DFT results

r2SCAN+SOC gives YAgMgTe3 (P21/m) (remark: The undoped crystal's own electrons and holes change the coefficient by 10 μV/K or more up to 10¹⁸ per cm³ at 600 K and up to 10¹⁹ at 900 K, and the second set's often at heavier doping and lower temperature too. Those values, of which some even have their sign reversed, hang on the gap, and on giving electrons and holes the same relaxation time. r2SCAN usually makes a gap too narrow. HSE06 gives these bands a gap of 0.89 eV) a undoped Seebeck coefficient (third, 300 K) of 520 μV/K, a undoped Seebeck coefficient (third, 600 K) of 317 μV/K and a undoped Seebeck coefficient (third, 900 K) of 262 μV/K.
HSE06+SOC gives AgGaTe2 (I-42d) a undoped Seebeck coefficient (600 K) of -535 μV/K and a undoped Seebeck coefficient (900 K) of -343 μV/K.
r2SCAN+SOC gives CdGaSbTe (No. 160) (remark: The undoped crystal's own electrons and holes change the coefficient by 10 μV/K or more up to 10¹⁸ per cm³ at 300 K, up to 10¹⁹ at 600 K and up to 10¹⁹ at 900 K, and the second set's often at heavier doping and lower temperature too. Those values, of which some even have their sign reversed, hang on the gap, and on giving electrons and holes the same relaxation time. r2SCAN usually makes a gap too narrow. HSE06 gives these bands a gap of 0.41 eV) a undoped Seebeck coefficient (300 K) of -159 μV/K, a undoped Seebeck coefficient (600 K) of -116 μV/K and a undoped Seebeck coefficient (900 K) of -106 μV/K.
HSE06+SOC gives BiInS3 (No. 11) a undoped Seebeck coefficient (best conducting, 900 K) of -388 μV/K, a undoped Seebeck coefficient (second, 900 K) of -36 μV/K and a undoped Seebeck coefficient (third, 900 K) of 91 μV/K.
HSE06+SOC gives AgCu3In4Te8 (No. 1) a undoped Seebeck coefficient (best conducting, 600 K) of -423 μV/K, a undoped Seebeck coefficient (best conducting, 900 K) of -280 μV/K, a undoped Seebeck coefficient (second, 600 K) of -420 μV/K, a undoped Seebeck coefficient (second, 900 K) of -275 μV/K, a undoped Seebeck coefficient (third, 600 K) of -392 μV/K and a undoped Seebeck coefficient (third, 900 K) of -239 μV/K.
r2SCAN+SOC predicts that PtSnSe4 (No. 10) (remark: The undoped crystal's own electrons and holes change the coefficient by 10 μV/K or more up to 10¹⁸ per cm³ at 600 K and up to 10¹⁹ at 900 K, and the second set's often at heavier doping and lower temperature too. Those values hang on the gap, and on giving electrons and holes the same relaxation time. r2SCAN usually makes a gap too narrow. HSE06 gives these bands a gap of 0.86 eV) has a undoped Seebeck coefficient (best conducting, 300 K) of 313 μV/K, a undoped Seebeck coefficient (best conducting, 600 K) of 125 μV/K, a undoped Seebeck coefficient (best conducting, 900 K) of 57 μV/K, a undoped Seebeck coefficient (second, 300 K) of -313 μV/K, a undoped Seebeck coefficient (second, 600 K) of -239 μV/K and a undoped Seebeck coefficient (second, 900 K) of -226 μV/K.
HSE06+SOC gives LaYZn2As2O2 (No. 99) a undoped Seebeck coefficient (900 K) of -178 μV/K.
HSE06+SOC predicts that YAlC (No. 63) has a undoped Seebeck coefficient (c, 300 K) of -6 μV/K, a undoped Seebeck coefficient (c, 600 K) of -10 μV/K and a undoped Seebeck coefficient (c, 900 K) of -13 μV/K.